* orthorhombic Ba2Ge2Te5 (Pna21): r²SCAN+rVV10 cell volume V 1236 Å³, number of atoms in the cell 36
* ScBi2FeO6 (R3): PET-OMat-S (machine-learned potential) unit cell volume (hexagonal axes) 404.0 Å³, number of formula units Z 3
* LaNiRuSi2 (I-4m2): MACE-MPA-0 (machine-learned potential) unit cell volume 171.3 Å³, number of atoms in the cell 10, volume per atom 17.13 Å³
* monoclinic Ce(SH)2Cl (P21/m): r²SCAN unit cell volume (Z = 2) 230.9 Å³
* KRbI2O6 (Pm): r²SCAN unit-cell volume (10 atoms) 182.4 Å³
* chalcopyrite-type zinc tin antimonide: r²SCAN+rVV10 volume of the unit cell (Z = 4) 497.0 Å³, volume per atom 31.06 Å³
* tetragonal BaMgSn (P4/nmm): r²SCAN volume of the conventional unit cell 199.3 Å³, number of atoms in the cell 6
* hexagonal nickel (P63/mmc): r²SCAN conventional cell volume (4 atoms) 42.20 Å³, volume per atom 10.55 Å³
* orthorhombic Zn3F7 (Pmmm): PBEsol volume of the unit cell 134.2 Å³, number of atoms in the cell 10
* monoclinic SrAg(SeO3)2 (C2/c): r²SCAN cell volume V (Z = 4) 656.8 Å³
* orthorhombic DyWO4 (Cmmm): HSE06 unit-cell volume 156.8 Å³, number of formula units Z 2
* cubic Cu4Br3Cl (P-43m): r²SCAN+rVV10 volume of the conventional unit cell 170.4 Å³, number of atoms in the cell 8, volume per atom 21.30 Å³
* hexagonal Ti3GeN2 (P63/mmc): r²SCAN+SOC conventional cell volume (12 atoms) 139.2 Å³
* rhombohedral Mg2Hg3S5 (R-3m): r²SCAN+SOC volume of the conventional unit cell (hexagonal axes) 590.2 Å³, number of atoms in the cell 30
* orthorhombic GeSiO4 (Cmmm): SevenNet-0 (machine-learned potential) cell volume 106.4 Å³, number of formula units Z 2
* orthorhombic Ti2Cu3Ru (Cmmm): HSE12s unit cell volume (Z = 2) 162.9 Å³
* tetragonal strontium titanium oxide: HSE06 conventional cell volume 236.2 Å³, number of atoms in the cell 20
* cubic BaZrO3 (Pm-3m): MACE-MPA-0 (machine-learned potential) volume of the conventional unit cell 77.11 Å³, number of atoms in the cell 5
* Ga5N2P2As (Imm2): LDA unit-cell volume 325.4 Å³, number of formula units Z 2
* orthorhombic MgHgZn6S4Se4 (Fmm2): HSE06 unit cell volume 1444 Å³, number of formula units Z 4, volume per atom 22.56 Å³
* Zr5Sb3 (P63/mcm): r²SCAN cell volume (Z = 2) 361.3 Å³
* weberite-type Na2MgInF7: r²SCAN conventional cell volume 555.7 Å³, number of formula units Z 4
* trigonal WMoTe4 (P-3m1): rev-vdW-DF2 unit cell volume (12 atoms) 307.7 Å³
* BAl3AsSb3 (R3m): r²SCAN volume of the unit cell (hexagonal axes, 24 atoms) 599.4 Å³
* tetragonal Mg5N2Te2 (P4/mmm): r²SCAN+rVV10 conventional cell volume 160.0 Å³, number of atoms in the cell 9
* monoclinic HfZrTiRuN4 (P2/m): r²SCAN unit cell volume 86.08 Å³, number of formula units Z 1
* CuPt-type InAlP2: r²SCAN unit-cell volume (hexagonal axes) 276.4 Å³, number of formula units Z 3
* tetragonal CaRu2O5 (P42/mnm): r²SCAN cell volume V 376.0 Å³, number of atoms in the cell 32, volume per atom 11.75 Å³
* triclinic ScSn3Bi5 (P1): r²SCAN+rVV10 volume of the unit cell (9 atoms) 279.2 Å³
* orthorhombic Sc2HfRu3Si3 (Amm2): mBEEF unit-cell volume (18 atoms) 274.4 Å³, volume per atom 15.24 Å³
* monoclinic Sr2MgGa3 (Cm): r²SCAN conventional cell volume (Z = 2) 303.0 Å³
* tetragonal BaRu2P2 (I4/mmm): AM05 cell volume (10 atoms) 193.3 Å³